Computed values

Calculations on monoclinic Fe₂CoMn₃ (P2/m) ((010) biaxial strain, ε = -0.5%) with PBEsol+DMFT yield an electronic heat capacity coefficient of 38.802 mJ/(mol K²).

With a learned potential, harmonic, on a structure that the potential relaxed and DFT didn't, we obtain for Ag8Mg16Al7SbTe32 (I-42m) an upper-to-lower edge frequency ratio of the lowest phonon band gap (machine-learning potential, 1 if no gap) of 1.6, an EZP (ML potential) of 28.1 meV atom⁻¹ and a harmonic lattice entropy at 298 K from ML force field phonons of 2579 J/(mol K).

With PET-MAD, harmonic, on a structure that the potential relaxed and DFT didn't, we obtain for Ba2WPN5 (Pnma) an upper-to-lower edge frequency ratio of the lowest phonon band gap (machine-learning potential, 1 if no gap) of 1.05, an EZP (ML potential) of 72.8 meV atom⁻¹ and a harmonic lattice entropy at 298 K from ML force field phonons of 202.5 J/(mol K).

With r2SCAN meta-GGA, we obtain for cubic MnCu₃ (Pm-3m) a heat capacity at 50 K and constant volume of 25.6 J/(mol K), a heat capacity at 100 K and constant volume of 63.6 J/(mol K), a heat capacity at 200 K and constant volume of 88.0 J/(mol K), a heat capacity at 298 K and constant volume of 94.4 J/(mol K), a heat capacity at 600 K and constant volume of 98.4 J/(mol K) and a heat capacity at 1000 K and constant volume of 99.2 J/(mol K).